Compound  Symmetry  Theory  Result
Nd3TaO7  #20  r2SCAN meta-GGA  average Bader volume of Nd 16.6 Å^3; average Bader volume of Ta 9.1 Å^3; average Bader volume of O 14.7 Å^3
Nb4GaC2  #63  r2SCAN meta-GGA  average Bader volume of Nb 13.8 Å^3; average Bader volume of Ga 18.5 Å^3; average Bader volume of C 11.9 Å^3